TiV5Mn4 (space group #123) was studied in r2SCAN meta-GGA, where its bulk resistivity times mean free path along the axis where the product is largest equals 24.6 ×10⁻¹⁶ Ω m² and its spin polarization of the current equals -15 %. Within r2SCAN meta-GGA, Fe3Zn5 (space group #65) (remark: metallic, and in good metals electrons carry most of the heat) is found to have a K/G of 2.28, a longitudinal elastic wave velocity (v_l) of 4.99 km/s, a transverse sound velocity of 2.62 km/s, an average speed of sound of 2.93 km/s, a characteristic Debye temperature Θ of 373 K and a minimum lattice thermal conductivity κ_min of 1.0 W m-1 K-1. Within r2SCAN meta-GGA, Pt3Ge2 (space group P-3m1) (remark: doubtful: the cells may differ in a second way, such as a distortion that only some of them made, so their differences needn't come from the stated change) is found to have a density of electronic states g(E) within roughly 0.2 eV on either side of the Fermi level of 0.382 states/eV per atom, a polarization-averaged intraband plasma energy of 7.386 eV, a basal-plane Drude plasma energy ħω_p of 7.955 eV, an intraband plasma frequency ω_p (E ∥ c) of 6.088 eV, a product of resistivity and electron mean free path, averaged over directions of 9.035 10⁻¹⁶ Ω m² and a resistivity–mean free path product in the basal plane of 7.837 10⁻¹⁶ Ω m². A S substitutional on F in CsSi(P2O7)F (space group #4) (growth conditions giving the lowest defect formation energy) was studied in r2SCAN with HSE06 band edges (remark: further charges may be stable), where its formation energy for E_F in the middle of the band gap equals 2.37 eV. Within PET-OMAD-S (machine-learned potential), Ti3InSi2 (space group #123) is found to have an elastic constant C44 of 75.84 GPa, a ν (Hill average) of 0.365, a longitudinal acoustic velocity (polycrystalline average) of 5.618 km/s, a transverse acoustic velocity v_T in polycrystalline form of 2.592 km/s and a Debye temperature (elastic) of 348.8 K. Within GGA-PBEsol, a neutral vacancy on the La sublattice in La2Rh2Au (space group #65) (25-atom supercell) is found to have a density of electronic states g(E) within roughly 0.4 eV on either side of the Fermi level of 0.589 states/eV per atom. Within r2SCAN meta-GGA, ZrPd14Au (space group #123) is found to have a formation energy per atom of -0.24 eV atom⁻¹. Ba3SnS4 (space group #221) was studied in HSE06 hybrid DFT, where its calculated smallest direct band-gap energy E_g,dir equals 1.40 eV, its calculated band gap with SOC equals 1.07 eV and its calculated lowest direct bandgap including spin-orbit interaction equals 1.07 eV.